formula, space group, functional, remark, result
HfMoRu2N2, "P4mm, tetragonal", DFT (PBEsol), -, conventional cell volume (6 atoms) 74.43 Å³; volume per atom 12.40 Å³
LiO, "Pnma, orthorhombic", MACE-MPA-0 (machine-learned potential), -, unit cell volume (16 atoms) 140.5 Å³
SrLaAuTe3, Cmcm, r2SCAN+rVV10, -, cell volume (24 atoms) 770.4 Å³; volume per atom 32.10 Å³
CsHS, "P2_1/m, monoclinic", AM05, -, unit-cell volume (6 atoms) 190.5 Å³
face-centered cubic Cu, -, DFT (PBE), -, unit cell volume (4 atoms) 47.39 Å³
ThOs2SiC, "Cmcm, orthorhombic", r2SCAN+rVV10, -, unit cell volume 316.6 Å³; number of atoms in the cell 20
TaCo4Pd, "F-43m, cubic", r2SCAN meta-GGA, -, unit cell volume 299.5 Å³; number of formula units Z 4
CsSn2F5, I4/mmm, DFT (PBEsol), -, unit-cell volume (Z = 2) 299.1 Å³
MnFe3Co3Pt, "P4mm, tetragonal", DFT (PBEsol), not the ground state, conventional cell volume (8 atoms) 92.94 Å³; volume per atom 11.62 Å³
MgCd4S5, "Imm2, orthorhombic", PET-OMat-S (machine-learned potential), -, unit-cell volume 510.1 Å³; number of formula units Z 2; volume per atom 25.50 Å³
CrTaF6, "P4/mmm, tetragonal", r2SCAN meta-GGA, -, cell volume V 128.8 Å³; number of formula units Z 1
Nb3Ga2, "P4/mbm, tetragonal", PET-OMAD-S (machine-learned potential), -, unit-cell volume (10 atoms) 164.0 Å³
La6TiNbBi10, "P-31m, trigonal", DFT (PBEsol), -, volume of the conventional unit cell 515.3 Å³; number of atoms in the cell 18; volume per atom 28.63 Å³
LiScBr4, "P2/c, monoclinic", r2SCAN+rVV10, -, unit-cell volume (12 atoms) 315.5 Å³
hexagonal TaB2, -, DFT (PBE), -, unit cell volume (Z = 1) 27.43 Å³; volume per atom 9.144 Å³
In4AlN5, "R-3m, rhombohedral", DFT (PBE), -, cell volume V (hexagonal axes) 363.4 Å³; number of formula units Z 3; volume per atom 12.11 Å³
Cs3BrI2, "P4/mmm, tetragonal", PET-OMAD-S (machine-learned potential), -, unit cell volume 258.0 Å³; number of atoms in the cell 6; volume per atom 43.00 Å³
Sr5Se2S2Te, Immm, DFT (PBEsol), -, volume of the unit cell 597.5 Å³; number of formula units Z 2; volume per atom 29.87 Å³
ordered Sn0.5Ge0.5O2, "F-43m, cubic", rigid-ion Morse (force field), -, unit cell volume 592.2 Å³; number of atoms in the cell 24
Ga4Al3N3As4, "Imm2, orthorhombic", PET-OMat-S (machine-learned potential), -, volume of the unit cell 490.5 Å³; number of atoms in the cell 28
InNbO4, "P-1, triclinic", r2SCAN+rVV10, doubtful: the cell isn't fully relaxed, volume of the unit cell 275.5 Å³; number of formula units Z 4
KSr3BiO6, "C2/c, monoclinic", r2SCAN meta-GGA, -, unit-cell volume 724.2 Å³; number of formula units Z 4
Co2CdGe2, C2/m, r2SCAN meta-GGA, -, volume of the conventional unit cell 148.3 Å³; number of atoms in the cell 10
Sr2FeAuS4, "Pmm2, orthorhombic", r2SCAN meta-GGA, -, cell volume 804.5 Å³; number of atoms in the cell 32
LuSc3O6, "R3, rhombohedral", DFT (PBEsol), -, cell volume (hexagonal axes) 358.3 Å³; number of atoms in the cell 30
YMg9Ag3, C2/m, r2SCAN meta-GGA, -, unit cell volume 548.9 Å³; number of atoms in the cell 26; volume per atom 21.11 Å³
fluorite-type CoSi2, "Fm-3m, cubic", DFT-LDA, -, cell volume V 146.4 Å³; number of atoms in the cell 12; volume per atom 12.20 Å³
LaOsSi3, "I4mm, tetragonal", r2SCAN meta-GGA, -, volume of the conventional unit cell (10 atoms) 183.5 Å³
DyNiSi, "Pnma, orthorhombic", r2SCAN meta-GGA, -, volume of the unit cell 201.5 Å³; number of atoms in the cell 12; volume per atom 16.79 Å³
Ga-I, -, DFT (PBEsol), -, volume of the conventional unit cell 152.4 Å³; number of atoms in the cell 8
NiCuAl2, "Fm-3m, cubic", HSE12s, -, unit cell volume (16 atoms) 197.7 Å³
MgAl2S4, "R-3m, rhombohedral", rev-vdW-DF2, -, cell volume (hexagonal axes) 433.9 Å³; number of atoms in the cell 21